DFT results

Lu3Co2Zn in P4/mmm was studied in PBEsol+DMFT, where its electronic heat capacity coefficient γ equals 14.892 mJ/(mol K²).

IrZrSi in Pnma was studied in r²SCAN, where its lowest optical phonon at the zone centre (negative if imaginary) equals 92.30 cm⁻¹, its mean linear thermal expansion coefficient at 300 K equals 7.121 10⁻⁶/K, its mean Grüneisen parameter at 300 K equals 1.953, its heat capacity at constant pressure at 300 K equals 69.42 J/(mol K) and its entropy at 298.15 K equals 87.75 J/(mol K).

MnBaGe in P4/nmm was studied in r²SCAN, where its isochoric heat capacity (50 K) equals 32.1 J/(mol K), its isochoric heat capacity (100 K) equals 57.0 J/(mol K), its isochoric heat capacity (200 K) equals 69.6 J/(mol K), its isochoric heat capacity (298 K) equals 72.3 J/(mol K), its isochoric heat capacity (600 K) equals 74.1 J/(mol K) and its isochoric heat capacity (1000 K) equals 74.7 J/(mol K).

Within PBEsol+DMFT, Au₃NiTi₄ in P4/mmm is found to have an electronic heat capacity coefficient γ of 39.728 mJ/(mol K²).